Simulation summary

r²SCAN+rVV10 run on PbAcAgS3 [P21/m] finished: theoretical band gap = 2.2 eV
r²SCAN run on ilmenite-type MgGeO3 [R-3], +3% biaxial strain in the (10-10) plane finished: energy relative to the unstrained cell = 18.47 meV/atom, mean in-plane stress, positive in tension = 9.695 GPa
GGA-PBEsol run on Al1 Li1 O6 Sn2 [R3] finished: mean electronic relative permittivity = 4.157, long-wavelength refractive index (mean over directions) = 2.039, birefringence (extraordinary less ordinary index) = -0.011
r²SCAN run on Fe1 La4 Mg1 [F-43m] finished: shear modulus = 13.4 GPa, Young's modulus = 34.9 GPa, Poisson ratio = 0.30, density = 5.69 g/cm³, hydrostatic bulk modulus = 29.1 GPa, universal anisotropy index = 0.06
r²SCAN run on Y5O4F7 [Aea2] finished: nearest neighbours (Y–O) = 2.16 Å, nearest neighbours (Y–F) = 2.23 Å
r²SCAN run on Cr1 Mg2 S8 Ti3 [R-3m] (remark: has imaginary modes; without LO-TO splitting) finished: highest zone-center phonon frequency = 387 cm⁻¹
r²SCAN run on Ni4 Ta2 W3 [I4mm] finished: net magnetic moment = 0.0 μB per atom
HSEsol run on Ba3 Cu4 P4 [P-3m1], As-on-P substitution (3-fold site), 1/12 substitution finished: density of states within about 0.4 eV of the Fermi level = 0.320 states/eV per atom
r²SCAN run on Fe5 Ta1 V4 [P4/mmm] finished: states at Fermi level with spin-orbit coupling = 0.76 per eV per atom, cohesive energy with spin-orbit coupling = 4.95 eV/atom
r²SCAN run on Co3ZnGa3 [Pmc21] finished: largest atomic moment = 0.95 μB, magnetisation = 0.00 T, size of the spin polarisation at Fermi level = 0.00 %, lead of parallel spins over the best other order = -23 meV per magnetic atom
r²SCAN with HSE06 band edges run on Zn3BeSe4 [P-43m], Zn on Se's site finished: zero phonon line (electron capture at charge +1) = 1.50 eV, relaxation energy (electron capture at charge +1) = 0.76 eV, mean phonon energy (electron capture at charge +1) = 24 meV, lower bound on the Huang Rhys factor (electron capture at charge +1) = 32.2, classical barrier to nonradiative capture (electron capture at charge +1) = 0.18 eV, emission peak if radiative (electron capture at charge +1) = 0.74 eV
B3LYP run on Ca1 Cl4 I2 Rb1 V1 [C2], ferromagnetic (remark: doubtful) finished: theoretical band gap = 2.8 eV
r²SCAN run on Mg4Pd4Pt5 [I4/m] finished: nearest neighbours (Mg–Pt) = 2.70 Å, nearest neighbours (Mg–Pd) = 2.74 Å
GGA-PBEsol run on yavapaiite-type SrGeP2O8 [C2/m], uniaxial strain ∥ [010]: +1% finished: lowest optical phonon at the zone centre (negative if imaginary) = 36.72 cm⁻¹, mean electronic relative permittivity = 3.023, long-wavelength refractive index (mean over directions) = 1.739
r²SCAN+rVV10 run on Ba2 Br1 Cu1 O2 [R-3m] finished: hole mass (in the ab plane) = 8.2 m_e
r²SCAN run on Ag3 Pd12 Rh1 [P4/mmm] finished: states at the Fermi level per eV per atom of its element (Rh 4d) = 1.59, states at the Fermi level per eV per atom of its element (Pd 4d) = 1.04, states at the Fermi level per eV per atom of its element (Ag 4d) = 0.086
DD-r²SCANH with spin-orbit coupling run on ordered ZnSn0.5Ge0.5P2 [I-4] finished: theoretical band gap = 1.8 eV
r²SCAN+rVV10 run on Ti3Al (10-10) (P6_3/mmc) deposited on ZrSiO4 (110) (I4_1/amd) finished: shortest distance across = 1.98 Å, interface dipole = 0.09 eV
r²SCAN run on Cu1 Ir1 Ti2 [Fm-3m] finished: plasma frequency = 3.61 eV, rms Fermi velocity = 2.71 ×10⁵ m/s, resistivity times mean free path = 11.2 ×10⁻¹⁶ Ω m²
HSE run on H4 K2 O6 Te1 [C2/c] finished: theoretical band gap = 4.9 eV
r²SCAN+rVV10 with HSE06 band edges run on ordered GaSb0.25As0.75 [P-43m], antisite As on the Ga sublattice, growth conditions giving the lowest defect formation energy (remark: further charges may be stable) finished: formation energy with Fermi level in mid gap = 2.12 eV
HSE run on Cs4SrNp3O12 [Im-3m] finished: theoretical least direct gap = 3.27 eV
HLE17 run on Co3 Cu1 [P-6m2] finished: net magnetic moment = 1.2 μB per atom
r²SCAN+U run on At1 Fr1 Mn1 O6 [P312] finished: electron mass (in the ab plane) = 0.95 m_e, electron mass (along c) = 2.0 m_e
r²SCAN run on Ti2Ni-type Mg2Pd finished: volume = 18 Å³ per atom
rev-vdW-DF2 run on Co2 Cu1 Ru1 [I-4m2] (remark: doubtful: it includes the strain energy of another functional's geometry) finished: formation energy = 0.3 eV per atom
optB88-vdW run on Cu2 Ta1 [I4/mmm] finished: lowest optical phonon at the zone centre (negative if imaginary) = 129.3 cm⁻¹
r²SCAN run on Ga1 Sc2 Zn2 [Cmmm] finished: theoretical band gap = 0.0 eV
r²SCAN run on Al1 Li4 O6 Sb1 [C2] finished: mean Bader basin volume (Li) = 2.9 Å³, mean Bader basin volume (Al) = 3.2 Å³, mean Bader basin volume (Sb) = 8.6 Å³, mean Bader basin volume (O) = 13.8 Å³
r²SCAN+U run on SrMn(AsO4)2 [C2/m] finished: mean Bader basin volume (Sr) = 17.8 Å³, mean Bader basin volume (Mn) = 6.5 Å³, mean Bader basin volume (As) = 7.8 Å³, mean Bader basin volume (O) = 14.6 Å³
r²SCAN run on β-Ga2O3 [C2/m], Hf on Ga's site next to Si on Ga's site finished: lowest energy found relative to the nearest pair (charge +2, 4.47 Å apart) = 0.04 eV
r²SCAN+rVV10 run on Ga3 Lu1 S7 Sr1 [P31c] finished: density = 4.19 g/cm³, energy above competing phases = 86 meV/atom, cohesive energy = 4.48 eV/atom